First-principles data

BaSrRhH5 (Imm2) by SevenNet-l3i5 (machine-learned potential) -> conventional cell volume 242.8 Å³, number of formula units Z 2
cubic GaCuPdTi (F-43m, cubic) by r2SCAN -> conventional cell volume (Z = 4) 226.6 Å³
tetragonal Ga3AlBa2Te8 (P-42m, tetragonal) by N12 -> conventional cell volume 484.0 Å³, number of formula units Z 1
CdGePBi (I212121) by r2SCAN -> conventional cell volume (16 atoms) 446.7 Å³, volume per atom 27.92 Å³
monoclinic ZnMg3Hg2Be6Te12 (Cm, monoclinic) by MACE-MPA-0 (machine-learned potential) -> conventional cell volume (Z = 2) 1361 Å³
rhombohedral Ru4MnV3 (R-3m, rhombohedral) by r2SCAN -> conventional cell volume (hexagonal axes, Z = 3) 322.1 Å³
Ti2PdZn (I4/mmm) by r2SCAN -> conventional cell volume (Z = 2) 122.2 Å³
CuCdAlTe3 (C2221) by r²SCAN+rVV10 -> conventional cell volume 705.6 Å³, number of atoms in the cell 24
ferroelectric LiNbO3 (R3c) by PBE -> conventional cell volume (hexagonal axes) 327.0 Å³, number of formula units Z 6
orthorhombic SnZrS4 (Imma, orthorhombic) by PBEsol -> conventional cell volume 551.0 Å³, number of formula units Z 4
monoclinic InGaAsSb (C2/m, monoclinic) by PET-OMAD-S (machine-learned potential) -> conventional cell volume 180.0 Å³, number of formula units Z 2
orthorhombic Zr2CaSrO6 (Imm2, orthorhombic) by LDA -> conventional cell volume 260.1 Å³, number of atoms in the cell 20, volume per atom 13.01 Å³